Simulation summary

r²SCAN+rVV10 predicts that monoclinic Rb2Ag2PuSe4 [C2/m] has an effective mass of electrons of 6.80 m₀.

LDA gives CO2 [Pbcn] (remark: doubtful: the pseudopotential, basis or grid may have caused an error) an effective mass of electrons of 2.67 m₀.

BEEF-vdW predicts that monoclinic CdAu2F8 [C2/m] (remark: doubtful) has an effective mass of electrons of 1.52 m₀.

rev-vdW-DF2 predicts that alpha-tungsten hexachloride (at a pressure of 1.5 GPa) (remark: doubtful) has an effective mass of electrons of 0.87 m₀.

r²SCAN+rVV10 predicts that orthorhombic Rb2KAlP2 [Ibam] has an effective mass of electrons of 0.25 m₀.

r2SCAN predicts that rhombohedral CsTl2YF6 [R-3] has an effective mass of electrons of 0.63 m₀.

LDA predicts that trigonal Ba3SrTaNbO9 [P3m1] has an effective mass of electrons of 0.79 m₀.

r²SCAN+rVV10 predicts that tetragonal Sr2EuAsCl3 [P4/mmm] has an effective mass of electrons of 0.44 m₀.

r²SCAN+D3(BJ) gives trigonal Lu2H2ClI3 [P3m1] an effective mass of electrons of 0.78 m₀.

BEEF-vdW gives monoclinic ordered InCl0.4Br0.6 [C2/m] (remark: doubtful) an effective mass of electrons of 0.34 m₀.

r2SCAN predicts that Ca5Si2N6 [C2/c] has an effective mass of electrons of 0.52 m₀.

r²SCAN+rVV10 gives trigonal NaTlCdCl6 [P-31c] an effective mass of electrons of 0.90 m₀.

PBEsol gives monoclinic K3In2I5 [C2/m] an effective mass of electrons of 0.55 m₀.

r²SCAN+rVV10 predicts that C5H6N4O3 [P21/c] has an effective mass of electrons of 4.70 m₀.

r²SCAN+rVV10 predicts that Cs4AcO4 [C2/m] has an effective mass of electrons of 7.70 m₀.

r²SCAN+U+rVV10 gives HgNi2Br6 [P-31m] an effective mass of electrons of 20.00 m₀.

GLLB-SC gives B2PAs [R3m] (-2.4% biaxial strain in the (10-10) plane) an effective mass of electrons of 0.31 m₀.

r²SCAN+rVV10 predicts that C8H7N3O2 [P-1] has an effective mass of electrons of 6.40 m₀.

r²SCAN+U predicts that Ba3PaV2O9 [Cm] has an effective mass of electrons of 8.20 m₀.

r²SCAN+rVV10 gives orthorhombic Rb2USe2S2 [Immm] an effective mass of electrons of 3.40 m₀.

r2SCAN predicts that rhombohedral KBaAu3H6 [R3] has an effective mass of electrons of 0.65 m₀.

r²SCAN+rVV10 predicts that monoclinic Na4BaSi2Se6 [C2] has an effective mass of electrons of 0.70 m₀.

r²SCAN+rVV10 predicts that Cd3Zn2SeTe4 [I-4m2] has an effective mass of electrons of 0.10 m₀.

rVV10 predicts that rhombohedral Zr3S2Se4 [R3] has an effective mass of electrons of 0.56 m₀.

r²SCAN+U predicts that BaFeCr2O8 [C2/m] has an effective mass of electrons of 1.70 m₀.

r²SCAN+U+rVV10 predicts that Cr3SBr7 [P3m1] has an effective mass of electrons of 1.30 m₀.

r²SCAN+rVV10 predicts that tetragonal Ho4RuBr5 [P4_2/nnm] has an effective mass of electrons of 5.10 m₀.

r2SCAN predicts that La2AsH3 [C2/m] has an effective mass of electrons of 0.45 m₀.

r²SCAN+rVV10 gives monoclinic CsKAgSb [P2_1/m] an effective mass of electrons of 0.39 m₀.

r²SCAN+rVV10 gives K4SnBr6 [R-3c] an effective mass of electrons of 3.50 m₀.

r2SCAN gives monoclinic BaAgMgF6 [C2/m] an effective mass of electrons of 19.00 m₀.

r²SCAN+rVV10 gives triclinic C13H13ClN2OS [P-1] an effective mass of electrons of 9.90 m₀.